Computed values

amorphous Si65Ta35 oxynitride with 23% N / HSE06 hybrid DFT (remark: a learned potential made the glass) / calculated Eg including tail states: 3.521 eV
non-crystalline Al0.68Si0.27Y0.05O1.635 / HSE06 hybrid DFT (remark: a learned potential made the glass) / calculated Eg including tail states: 5.384 eV
non-crystalline Ta0.44Si0.24Al0.19Sc0.13O2.06 / HSE06 hybrid DFT (remark: a learned potential made the glass) / calculated Eg including tail states: 4.968 eV
non-crystalline SiMgOxNy (Si:Mg = 77:23, O:N = 86:14) / HSE06 hybrid DFT (remark: a learned potential made the glass) / calculated Eg including tail states: 4.620 eV
non-crystalline Si0.51Al0.41Ti0.08O1.795 / HSE06 hybrid DFT (remark: a learned potential made the glass) / calculated Eg including tail states: 4.560 eV